DFT results

| Crystal | Symmetry | Functional | Result |
|---|---|---|---|
| LaPS₄ | #14 | r²SCAN+rVV10 | electron m* at 7° relative to the c axis 0.97 mₑ; electron effective mass along the b axis 1.1 mₑ; me* at 7° from the (100) plane normal 1.8 mₑ |
| ZnBeTe₂ | #8 | r²SCAN+rVV10 | electron m* at 4° relative to the c axis 0.27 mₑ; electron effective mass along the b axis 0.52 mₑ; me* at 4° from the (100) plane normal 0.90 mₑ |
| CeMoBO₆ | #14 | r²SCAN+U | electron effective mass along the b axis 3.5 mₑ; electron m* at 6° relative to the c axis 12 mₑ; me* at 6° from the (100) plane normal 44 mₑ |
| RbAgYBr₅ | #15 | r²SCAN+rVV10 | electron m* at 11° relative to the a–b plane normal 0.50 mₑ; electron effective mass along the b axis 0.79 mₑ; me* (11° from [100]) 1.2 mₑ |
| Cu(O2)F3 | P2/m | r²SCAN+rVV10 | me* at 4° from the (100) plane normal 1.5 mₑ; electron effective mass along the b axis 5.3 mₑ; electron m* at 4° relative to the c axis 6.2 mₑ |
| C₁₅H₁₃Br₄NO₄ | #2 | r²SCAN+rVV10 | electron effective mass at 20° from [011̄] 11 mₑ; electron effective mass at 18° from [110] 46 mₑ |
| Cs₂SrP₄O₁₂ | #82 | r2SCAN | in-plane (ab) electron effective mass 0.52 mₑ; electron effective mass along c 0.57 mₑ |
| C₁₆H₁₂Cl₂N₂S₃ | #15 | r²SCAN+rVV10 | electron effective mass along c 1.6 mₑ; electron effective mass along the b axis 1.7 mₑ |
| CsHBr2 | I4/mcm | r²SCAN+rVV10 | in-plane (ab) electron effective mass 0.40 mₑ; electron effective mass along c 0.38 mₑ |
| LiNbO3-type lithium osmate | - | r2SCAN | in-plane (ab) electron effective mass 0.62 mₑ; electron effective mass along c 0.49 mₑ |
| RbTiVS₄ | #8 | r2SCAN | electron effective mass along c 0.50 mₑ; electron effective mass along the b axis 1.2 mₑ; electron effective mass m* parallel to the reciprocal axis a* 26 mₑ |
| KCu₂CrCl₈ | #2 | r²SCAN+U+rVV10 | electron effective mass along [101̄] 4.5 mₑ |
| BaV₂SiO₈ | #147 | r2SCAN | in-plane (ab) electron effective mass 7.2 mₑ; electron effective mass along c 5.3 mₑ |
| Cu2MgO4 | Pbcm | r2SCAN | electron effective mass along c 0.42 mₑ; electron effective mass along the b axis 1.8 mₑ; effective electron mass in the a direction 14 mₑ |
| C4H10CaN8O6 | P-1 | r²SCAN+rVV10 | electron effective mass at 3° from the b axis 14 mₑ; me* at 5° from the (100) plane normal 47 mₑ |
| CsHgF₆ | #12 | r2SCAN | me* (9° from [100]) 8.2 mₑ; electron effective mass along the b axis 14 mₑ; electron m* at 9° relative to the a–b plane normal 24 mₑ |
| LaPr₂SmO₄Se₃ | #38 | r2SCAN | effective electron mass in the a direction 0.12 mₑ; electron effective mass along the b axis 1.8 mₑ; electron effective mass along c 3.2 mₑ |
| CuCrHfS₄ | #10 | r2SCAN | electron effective mass along the b axis 0.26 mₑ; electron effective mass along [101] 0.45 mₑ; electron effective mass along [101̄] 23 mₑ |
| RbNaZnS₂ | #15 | r²SCAN+rVV10 | electron effective mass at 10° from [101̄] 0.27 mₑ; me* perpendicular to that axis 0.30 mₑ |
| C₄H₂₀MnN₂O₁₀S₂ | #2 | r²SCAN+U+rVV10 | me* (15° from [100]) 0.98 mₑ; electron m* at 14° relative to the c axis 2.2 mₑ; electron effective mass m* along a direction tilted 11° from the reciprocal axis b* 5.0 mₑ |
| K₅CuO₂Se | #123 | r²SCAN+rVV10 | in-plane (ab) electron effective mass 1.3 mₑ; electron effective mass along c 1.2 mₑ |
| Nb₃Se₅Cl₇ | #11 | r²SCAN+rVV10 | electron effective mass along the b axis 9.6 mₑ; electron effective mass m* parallel to the reciprocal axis a* 12 mₑ; electron effective mass along c 49 mₑ |
| CaMg₂WO₆ | #146 | r2SCAN | in-plane (ab) electron effective mass 5.9 mₑ; electron effective mass along c 4.6 mₑ |
| K₃NdTb₂S₆ | #12 | r²SCAN+rVV10 | electron effective mass along the b axis 0.50 mₑ; effective electron mass in the a direction 0.50 mₑ; effective mass of electrons along the ab-plane normal 0.72 mₑ |
| Li₂PoBr₆ | #162 | r²SCAN+rVV10 | in-plane (ab) electron effective mass 1.1 mₑ; electron effective mass along c 1.2 mₑ |
| Na₂NiSeS | #36 | r2SCAN | effective electron mass in the a direction 0.35 mₑ; electron effective mass along c 2.0 mₑ; electron effective mass along the b axis 6.9 mₑ |
| MgO | Ibam | r2SCAN | effective electron mass in the a direction 0.38 mₑ; electron effective mass along the b axis 0.41 mₑ; electron effective mass along c 0.46 mₑ |
| K2MnV2O7 | P-421m | r²SCAN+U | in-plane (ab) electron effective mass 11 mₑ; electron effective mass along c 38 mₑ |
| SrAs₂Se₄ | #1 | r²SCAN+rVV10 | me* (4° from [100]) 0.15 mₑ; electron m* at 3° relative to the a–b plane normal 0.79 mₑ; electron effective mass m* along a direction tilted 16° from the reciprocal axis b* 1.1 mₑ |
| Fr2O2 | Immm | r²SCAN+rVV10 | effective electron mass in the a direction 0.35 mₑ; electron effective mass along c 0.45 mₑ; electron effective mass along the b axis 2.0 mₑ |
| SrAg2Br4 | C2/m | r²SCAN+rVV10 | electron effective mass along the b axis 0.27 mₑ; electron effective mass along c 0.35 mₑ; electron effective mass m* parallel to the reciprocal axis a* 0.55 mₑ |
| CaNiAs₂O₇ | #14 | r²SCAN+U | electron effective mass at 3° from [101] 0.55 mₑ; electron effective mass at 18° from [101̄] 0.66 mₑ; electron effective mass along the b axis 0.68 mₑ |